Computed values

| Formula | Symmetry | Method | Magnetic moment per atom [μ_B/atom] |
|---|---|---|---|
| CaYNi2Ga2 | P4mm | DFT-r2SCAN | 0.00 |
| MnFeNi4Ga2 | P4/mmm | DFT-HSE06 | 1.14 |